Calculated properties

## NbGaO$_4$ (space group Cmcm, #63)
DFT (PBEsol) results
unit cell volume (Z = 4): 300.8 Å³

## AlScMgTe$_4$ (space group I-4, #82)
r2SCAN meta-GGA results
unit cell volume: 488.2 Å³
number of formula units Z: 2
volume per atom: 34.87 Å³

## CuGeO$_3$ (space group P2$_1$/c, #14)
r2SCAN meta-GGA results
unit cell volume (20 atoms): 204.2 Å³
volume per atom: 10.21 Å³

## Al$_2$InSc$_3$N$_6$ (space group P-3m1, #164)
r2SCAN meta-GGA results
unit cell volume (12 atoms): 127.2 Å³

## SnTi$_2$O$_5$ (space group P2$_1$/m, #11)
r2SCAN+rVV10 results
unit cell volume (Z = 10): 1043 Å³
volume per atom: 13.04 Å³

## Ca6Mg3Ag2Au (space group Cmmm)
DFT (PBEsol) results
unit cell volume: 642.3 Å³
number of formula units Z: 2

## Mg6B14O26(SO4) (space group R3)
r2SCAN meta-GGA results
unit cell volume (hexagonal axes): 1372 Å³
number of atoms in the cell: 153

## 1T-HfSe$_2$
r2SCAN+rVV10 results
unit cell volume (3 atoms): 75.66 Å³

## Fe (space group I4/mmm)
r2SCAN meta-GGA results
unit cell volume: 22.74 Å³
number of atoms in the cell: 2

## CuPdTa$_4$ (space group P4/mmm, #123)
BLYP results
unit cell volume (6 atoms): 104.6 Å³
volume per atom: 17.43 Å³

## Zn$_{11}$Ni$_9$ (space group P4/m, #83)
r2SCAN meta-GGA results
unit cell volume: 235.4 Å³
number of atoms in the cell: 20
volume per atom: 11.77 Å³

## InHgN$_3$O$_6$ (space group R3, #146)
HSE06 hybrid DFT results
unit cell volume (hexagonal axes): 504.7 Å³
number of formula units Z: 3

## GaIr$_2$Ca$_2$Si (space group P4mm, #99)
GAM results
unit cell volume (6 atoms): 125.3 Å³
volume per atom: 20.88 Å³

## Cs3KAg2P2 (space group Pm)
r2SCAN meta-GGA results
unit cell volume: 268.6 Å³
number of formula units Z: 1

## TiMoN2 (space group P-6m2)
PET-OMat-S (machine-learned potential) results
unit cell volume: 39.12 Å³
number of atoms in the cell: 4

## In$_2$Pd$_4$Mg$_3$ (space group P-3m1, #164)
r2SCAN meta-GGA results
unit cell volume (9 atoms): 152.8 Å³

## Ru$_2$YGeP (space group I4mm, #107)
SOGGA results
unit cell volume (10 atoms): 161.0 Å³

## C15 Ir$_2$Sc (space group Fd-3m, #227)
rVV10 results
unit cell volume (24 atoms): 416.4 Å³

## AlAuMg (space group F-43m, #216)
PET-OMAD-S (machine-learned potential) results
unit cell volume: 236.0 Å³
number of formula units Z: 4

## InCuCs$_2$Br$_6$ (space group Fm-3m, #225)
DFT (PBE) results
unit cell volume: 1310 Å³
number of formula units Z: 4

## Ga$_4$As$_2$BiP (space group I-4, #82)
DFT (PBEsol) results
unit cell volume (Z = 2): 382.9 Å³

## V$_2$CoK$_2$RbO$_8$ (space group C2/m, #12)
r2SCAN+rVV10 results
unit cell volume: 405.4 Å³
number of atoms in the cell: 28

## Cu$_4$OS (space group P-43m, #215)
DFT (PBEsol) results
unit cell volume (6 atoms): 93.55 Å³
volume per atom: 15.59 Å³

## BiPdLi (space group I4mm, #107)
r2SCAN meta-GGA results
unit cell volume (Z = 2): 112.1 Å³

## Ta$_4$Ti$_6$N$_5$ (space group Amm2, #38)
r2SCAN meta-GGA results
unit cell volume: 377.4 Å³
number of atoms in the cell: 30
volume per atom: 12.58 Å³

## C15 V$_2$Zr (space group Fd-3m, #227)
revPBE results
unit cell volume: 404.4 Å³
number of formula units Z: 8
volume per atom: 16.85 Å³

## CoMnFeRuO6 (space group R3)
r2SCAN+U results
unit cell volume (hexagonal axes, Z = 3): 314.4 Å³
volume per atom: 10.48 Å³

## barium platinate (BaPtO3) (space group #221)
HSE06 hybrid DFT results
unit cell volume: 65.65 Å³
number of atoms in the cell: 5
volume per atom: 13.13 Å³

## VTi$_2$ZnN$_2$ (space group P6$_3$/mmc, #194)
DFT (PBEsol) results
unit cell volume (12 atoms): 135.7 Å³

## Pb$_2$Zn$_2$SSe$_2$Te (space group Amm2, #38)
MACE-MPA-0 (machine-learned potential) results
unit cell volume (16 atoms): 496.9 Å³
volume per atom: 31.06 Å³

## TiSiO$_4$ (space group C2, #5)
PET-OMat-S (machine-learned potential) results
unit cell volume (Z = 4): 502.2 Å³

## Co2FeGa (space group Fm-3m)
MS2 results
unit cell volume (16 atoms): 181.0 Å³
volume per atom: 11.31 Å³